DFT results

crystal	theory	remark	density [g/cm³]	formation energy [eV/atom]
a-Co–Zr–B–P (56 at.% Co, 12 at.% Zr, 11 at.% B and 21 at.% P)	r2SCAN	a learned potential made the glass	7.323	-0.356